With MACE-MPA-0 (machine-learned potential), we obtain for Hf$_{3}$WSi$_{2}$C$_{6}$ (No. 156) a unit cell volume of 163.1 Å³ and a number of formula units Z of 1.

Calculations on dilithium carbonate (Li$_{2}$CO$_{3}$) (No. 194) with DFT-HSE06 yield a unit cell volume (12 atoms) of 114.6 Å³.

Calculations on bismuth iron oxide (BiFeO$_{3}$) (No. 160) with DFT-PBEsol yield a unit cell volume (hexagonal axes, 15 atoms) of 174.7 Å³ and a volume per atom of 11.65 Å³.

Calculations on Cu2Co (P-3m1) with DFT-HSE06 (remark: doubtful) yield a unit cell volume of 74.49 Å³ and a number of atoms in the cell of 6.

Calculations on Y$_{3}$AlN$_{4}$ (No. 215) with DFT-PBEsol yield a unit cell volume (Z = 1) of 125.8 Å³.

With PET-OMAD-S (machine-learned potential), we obtain for Ag7Cu (P4/mmm) a unit cell volume of 127.7 Å³ and a number of formula units Z of 1.

With r²SCAN+rVV10, we obtain for Sn$_{2}$O$_{2}$I (No. 139) a unit cell volume of 195.3 Å³ and a number of atoms in the cell of 10.

With DFT-r2SCAN, we obtain for Na2CaPaF9 (P4/mmm) a unit cell volume (13 atoms) of 170.7 Å³.

With r²SCAN+rVV10, we obtain for Sn$_{3}$TeSe$_{8}$ (No. 166) a unit cell volume (hexagonal axes) of 971.3 Å³ and a number of formula units Z of 3.

With DFT-PBEsol, we obtain for SrHgS2O8 (R-3) a unit cell volume (hexagonal axes) of 458.3 Å³ and a number of atoms in the cell of 36.

Calculations on yttrium monoaluminate (YAlO$_{3}$) (No. 74) with PET-OMAD-S (machine-learned potential) yield a unit cell volume of 201.9 Å³, a number of formula units Z of 4 and a volume per atom of 10.09 Å³.

With PET-OMat-S+D3(BJ) (machine-learned potential), we obtain for AgCa$_{2}$GaSe$_{4}$ (No. 121) a unit cell volume (16 atoms) of 471.1 Å³ and a volume per atom of 29.44 Å³.

Calculations on PdAlSn (No. 216) with PET-OMat-S (machine-learned potential) yield a unit cell volume (Z = 4) of 242.3 Å³ and a volume per atom of 20.19 Å³.

With rigid-ion Morse (force field), we obtain for CaSrZr$_{2}$O$_{6}$ (No. 123) a unit cell volume (10 atoms) of 142.0 Å³.

With DFT-HSE06, we obtain for Mg$_{2}$Pt$_{9}$Ir (No. 123) (remark: doubtful) a unit cell volume (Z = 1) of 180.8 Å³.

With PET-MAD-S 1.6 (machine-learned potential), we obtain for AuAg$_{2}$CuIn$_{12}$ (No. 25) a unit cell volume of 388.0 Å³ and a number of atoms in the cell of 16.